DFT results

We ran r²SCAN on LaCoS3 (space group Pnma) and found that its calculated direct band gap is 0.47 eV. When CrTl2LiF6 (space group Fm-3m) is calculated with HSE, the calculated direct band gap is 4.49 eV. We ran HSE on CuLaTe2 (space group P2/m) and found that its calculated direct band gap is 1.37 eV and its calculated energy gap including spin-orbit interaction is 0.72 eV. When NOF (space group P21/m) is calculated with HSE, the calculated direct band gap is 4.75 eV. When SnO2 (space group I4/m) is calculated with HSE, the calculated direct band gap is 3.85 eV, the calculated energy gap including spin-orbit interaction is 3.67 eV and the calculated direct band gap with SOC is 3.85 eV. Measurements on SnO2 (phase not stated) find a band gap of 3.5 eV (before swift heavy ion irradiation). Measurements on SnO2 (tetragonal, P42/mnm) find a band gap of 3.54 eV (300 K). When GdPrH2Br4 (space group P-6m2) is calculated with HSE (remark: 4f levels left out), the calculated direct band gap is 4.57 eV. When TaSrNa3O5 (space group P-1) is calculated with HSE, the calculated direct band gap is 5.70 eV. We ran HSE on BiO(NO3) (space group Aem2) and found that its calculated direct band gap is 4.41 eV, its calculated energy gap including spin-orbit interaction is 3.68 eV and its calculated direct band gap with SOC is 3.96 eV. We ran HSE on Cu2CsF7 (space group C2/c) and found that its calculated direct band gap is 3.37 eV and its calculated energy gap including spin-orbit interaction is 3.33 eV. We ran r²SCAN+rVV10 on Bi2Ba4P (space group C2/m) and found that its calculated direct band gap is 0.32 eV. We ran HSE on C6H18Cl4MnN2 (space group P21/c) and found that its calculated direct band gap is 5.54 eV. When IrCu2Sr2O5 (space group P-1) is calculated with r²SCAN, the calculated direct band gap is 0.49 eV. We ran HSE on C10H13N5OS (space group C2) and found that its calculated direct band gap is 4.07 eV and its calculated energy gap including spin-orbit interaction is 3.98 eV. We ran HSE on CsBeP (space group C2/m) and found that its calculated direct band gap is 2.80 eV and its calculated energy gap including spin-orbit interaction is 2.48 eV. We ran r²SCAN on Al2ZnS4 (space group Cc) and found that its calculated direct band gap is 3.61 eV. When AlLiRb2As2 (space group Ibam) is calculated with HSE, the calculated direct band gap is 2.29 eV and the calculated energy gap including spin-orbit interaction is 2.13 eV. When Ag2AcO4 (space group C2/c) is calculated with HSE, the calculated direct band gap is 1.68 eV and the calculated energy gap including spin-orbit interaction is 1.49 eV. When SiAs4Se8 (space group F-43m) is calculated with HSE, the calculated direct band gap is 1.75 eV and the calculated energy gap including spin-orbit interaction is 0.98 eV. We ran HSE on TlGaSi2O6 (space group P1) and found that its calculated direct band gap is 5.25 eV and its calculated energy gap including spin-orbit interaction is 4.80 eV. When Cd3HgTe4 (space group P-4m2) is calculated with r²SCAN+rVV10, the calculated direct band gap is 0.71 eV and the calculated energy gap including spin-orbit interaction is 0.46 eV. Measurements on Cd0.75Hg0.25Te (alloy, F-43m) find an optical gap of 1.15 eV (film, electrodeposited as x = 0.72, annealed at 300 C with Hg loss, optical absorption). When RaH2SiP4O14 (space group P-1) is calculated with HSE, the calculated direct band gap is 7.68 eV, the calculated energy gap including spin-orbit interaction is 7.68 eV and the calculated direct band gap with SOC is 7.68 eV. When Mn2LiGeO6 (space group P1) is calculated with HSE, the calculated direct band gap is 2.24 eV. When NbCoCa2O6 (space group P21/c) is calculated with HSE, the calculated direct band gap is 3.61 eV and the calculated energy gap including spin-orbit interaction is 3.55 eV. When MgAgYTe3 (space group R3m) is calculated with r²SCANh, the calculated direct band gap is 2.61 eV, the mass density is 5.14 g/cm3 and the decomposition energy (negative if stable) is 17 meV/atom.